ZrTaGa (#74)
functional: DFT-r2SCAN
atomic volume: 18.8 Å³/atom

VRhAl₅ (#123)
functional: DFT-r2SCAN
atomic volume: 15.7 Å³/atom

Sn₃As₄ (#215), at 2 GPa
functional: DFT-r2SCAN
atomic volume: 27.0 Å³/atom

AuAg4Sn (C2/m)
functional: r²SCAN+rVV10
atomic volume: 17.9 Å³/atom